DFT results

monoclinic NiAu2F8 [P21/c], (010) facet, terminated by F over AuF2 (out of AuF3), F (out of AuF3) and Ni by r²SCAN+U -> displacement of surface fluorine atoms away from the middle of the slab -0.04 angstrom
tetragonal YCrO4 [I41/amd], (110) facet, terminated by 2 O over YCr by r2SCAN meta-GGA -> displacement of surface oxygen atoms away from the middle of the slab 0.06 angstrom
monoclinic KDy(C2O4)(SO4)·H2O [P21/c], (001) facet, terminated by O over 2 H (out of DyH2), O, S, 2 O, O, Dy (out of DyH2) and O by r²SCAN+rVV10 -> displacement of surface oxygen atoms away from the middle of the slab -0.33 angstrom
hexagonal Na2O2 [P-62m], (10-11) facet, terminated by half a plane of Na over Na and O by r2SCAN meta-GGA -> displacement of surface sodium atoms away from the middle of the slab -0.03 angstrom
cubic ordered W0.75Mo0.25 [Fm-3m], (110) facet, terminated by W3Mo over W3Mo by r2SCAN meta-GGA -> displacement of surface tungsten atoms away from the middle of the slab -0.09 angstrom, displacement of surface molybdenum atoms away from the middle of the slab -0.06 angstrom
tetragonal Ba2ZnF6 [I4/mmm], (103) facet, terminated by half a plane of F over F and F by r2SCAN meta-GGA -> displacement of surface fluorine atoms away from the middle of the slab -0.39 angstrom
rhombohedral Ca2Zr7O16 [R-3], (01-12) facet, terminated by O over O and Zr by r2SCAN meta-GGA -> displacement of surface oxygen atoms away from the middle of the slab 0.10 angstrom
triclinic RbZn2(HPO4)(PO4) [P-1], (010) facet, terminated by H over ZnO2 by r2SCAN meta-GGA -> displacement of surface hydrogen atoms away from the middle of the slab 0.62 angstrom
orthorhombic Sc5SbS4 [Immm], (011) facet, terminated by half a plane of Sc over S, Sc, S and Sc by r2SCAN meta-GGA -> displacement of surface scandium atoms away from the middle of the slab -0.16 angstrom
CaNbO3 [Pnma], (001) surface, ending in 2 O over O by r2SCAN meta-GGA -> displacement of surface oxygen atoms away from the middle of the slab -0.22 angstrom
orthorhombic Ag2PdO2 [Immm], (011) facet, terminated by Ag over O by r2SCAN meta-GGA -> displacement of surface silver atoms away from the middle of the slab -0.51 angstrom
Ba2RuF8 [C2/m], (110) surface, ending in F over Ba by r2SCAN meta-GGA -> displacement of surface fluorine atoms away from the middle of the slab 0.12 angstrom
monoclinic OsSbS [P21/c], (001) facet, terminated by Sb over S by r2SCAN meta-GGA -> displacement of surface antimony atoms away from the middle of the slab -0.09 angstrom
tetragonal CuIn2PS2 [I-4m2], (116) facet, terminated by InS over CuP by r2SCAN meta-GGA -> displacement of surface indium atoms away from the middle of the slab -0.41 angstrom, displacement of surface sulfur atoms away from the middle of the slab -0.04 angstrom
HoPdGa [Pnma], (001) surface, ending in Ga over Pd by r2SCAN meta-GGA -> displacement of surface gallium atoms away from the middle of the slab -0.06 angstrom
trigonal BaPtTeO6 [P312], (0001) facet, terminated by half a plane of Ba over 3 O by r2SCAN meta-GGA -> displacement of surface barium atoms away from the middle of the slab -0.43 angstrom
hexagonal Sc6IrSb2 [P-62m], (10-10) facet, terminated by Sc over Sb by r2SCAN meta-GGA -> displacement of surface scandium atoms away from the middle of the slab -0.21 angstrom
tetragonal NiPt4 [I4/m], (101) facet, terminated by half a plane of Ni over Pt by r2SCAN meta-GGA -> displacement of surface nickel atoms away from the middle of the slab -0.31 angstrom
orthorhombic CoFeO(PO4) [Pnma], (001) facet, terminated by 2 O over Fe by r²SCAN+U -> displacement of surface oxygen atoms away from the middle of the slab 0.06 angstrom
tetragonal Sc3IrGa2 [P4/mmm], (101) facet, terminated by ScGa over ScIr by r2SCAN meta-GGA -> displacement of surface gallium atoms away from the middle of the slab -0.12 angstrom, displacement of surface scandium atoms away from the middle of the slab 0.02 angstrom
orthorhombic Sc5Ge4 [Pnma], (001) facet, terminated by half a plane of Sc over 2 Ge by r2SCAN meta-GGA -> displacement of surface scandium atoms away from the middle of the slab -0.02 angstrom
tetragonal YScN2 [P4/mmm], (100) facet, terminated by half a plane of YN over ScN by r2SCAN meta-GGA -> displacement of surface yttrium atoms away from the middle of the slab -0.13 angstrom, displacement of surface nitrogen atoms away from the middle of the slab -0.36 angstrom
orthorhombic BiMnO3, (001) facet, terminated by 2 O over O by r2SCAN meta-GGA -> displacement of surface oxygen atoms away from the middle of the slab -0.21 angstrom
Y-211 (BaY2CuO5), (011) facet, terminated by Cu over 2 O by r2SCAN meta-GGA -> displacement of surface copper atoms away from the middle of the slab -0.62 angstrom
SrAu3Al2 [Pnma], (100) surface, ending in Au over Sr by r2SCAN meta-GGA -> displacement of surface gold atoms away from the middle of the slab -0.19 angstrom
BaTeSe3 [Pnma], (100) surface, ending in Te over 3 Se by r²SCAN+rVV10 -> displacement of surface tellurium atoms away from the middle of the slab -0.08 angstrom
monoclinic K3GdAs2S8 [C2/c], (110) facet, terminated by K over As by r²SCAN+rVV10 -> displacement of surface potassium atoms away from the middle of the slab -0.49 angstrom
tetragonal Ta4CoP [P4/mcc], (100) facet, terminated by half a plane of P over Ta by r2SCAN meta-GGA -> displacement of surface phosphorus atoms away from the middle of the slab -0.16 angstrom
monoclinic LaVO4, (011) facet, terminated by O over O and LaV by r2SCAN meta-GGA -> displacement of surface oxygen atoms away from the middle of the slab -0.06 angstrom
orthorhombic YMg5Rh [Cmcm], (010) facet, terminated by half a plane of Mg over 2 Mg and Y by r2SCAN meta-GGA -> displacement of surface magnesium atoms away from the middle of the slab -0.09 angstrom
Cu2Mn3O8 [C2/m], (31-1) surface, ending in O over MnO2 by r²SCAN+U -> displacement of surface oxygen atoms away from the middle of the slab -0.06 angstrom
orthorhombic ScCo2CP [Cmcm], (112) facet, terminated by Co over P by r2SCAN meta-GGA -> displacement of surface cobalt atoms away from the middle of the slab -0.24 angstrom